First-principles data

the Mn-Ir compound MnIr<sub>2</sub> in Cmmm (+1.2% axial strain in the [010] direction) was studied in PBEsol (remark: doubtful: two programs disagree under PBEsol), where its uniaxial stress, positive in tension equals 2.813 GPa.